- NiCoFe4B4 (C2/m): HSE03 volume of the unit cell (20 atoms) 183.6 Å³
- HfZr2O (Cmmm): AM05 volume of the unit cell 135.8 Å³, number of atoms in the cell 8, volume per atom 16.98 Å³